Calculated properties

[r2SCAN with HSE06 band edges] Zr3Pt/a-ZrO2 stack (remark: a learned potential made the glass; doubtful): φBp = 4.245 eV
[r2SCAN with HSE06 band edges] crystalline Ru3Zr/a-ZrO2 stack, with 2 interfacial O atoms per nm² (remark: a learned potential made the glass; doubtful): φBp = 3.588 eV
[r2SCAN with HSE06 band edges] crystalline Pd3Zr/a-ZrO2 stack, with 2 interfacial O atoms per nm² (remark: a learned potential made the glass; doubtful): φBp = 3.563 eV
[r2SCAN with HSE06 band edges] NbRh/a-HfO2 stack (remark: a learned potential made the glass; doubtful): φBp = 3.966 eV
[r2SCAN with hybrid band edges] GaN channel with an a-Tb0.9Hf0.1O1.55 dielectric (remark: a learned potential made the glass; 4f levels left out): valence-edge offset (barrier for holes) = 1.36 eV
[r2SCAN with HSE06 band edges] crystalline Ir/a-HfO2 stack, with 7 interfacial O atoms per nm² (remark: a learned potential made the glass; doubtful): φBp = 1.743 eV
[r2SCAN with HSE06 band edges] Nb3Zn/a-HfO2 stack (remark: a learned potential made the glass; doubtful): φBp = 4.091 eV
[r2SCAN with HSE06 band edges] W3Co/a-HfO2 stack (remark: a learned potential made the glass; doubtful): φBp = 3.954 eV
[r2SCAN with HSE06 band edges] crystalline VN/a-HfO2 stack, with 2 interfacial O atoms per nm² (remark: a learned potential made the glass; doubtful): φBp = 3.238 eV
[r2SCAN with hybrid band edges] 4H-SiC channel with an a-BInO3 dielectric (remark: a learned potential made the glass): valence-edge offset (barrier for holes) = 2.866 eV
[r2SCAN with hybrid band edges] 4H-SiC channel with an a-Si0.8Hf0.2O1.71N0.19 dielectric (remark: a learned potential made the glass): valence-edge offset (barrier for holes) = 2.362 eV
[r2SCAN with hybrid band edges] GaN channel with an a-Ta0.6Nb0.4O1.52N0.65 dielectric (remark: a learned potential made the glass): valence-edge offset (barrier for holes) = 0.085 eV
[r2SCAN with HSE06 band edges] crystalline TiWC2/a-HfO2 stack (remark: a learned potential made the glass; doubtful): φBp = 3.844 eV
[r2SCAN with HSE06 band edges] Zr/a-HfSiO4 stack (remark: a learned potential made the glass; doubtful): φBp = 4.783 eV
[r2SCAN with HSE06 band edges] crystalline Zr3WC4/a-Al2O3 stack, with 2 interfacial O atoms per nm² (remark: a learned potential made the glass; doubtful): φBp = 4.428 eV
[r2SCAN with HSE06 band edges] Ru3Ga/a-HfO2 stack (remark: a learned potential made the glass; doubtful): φBp = 3.548 eV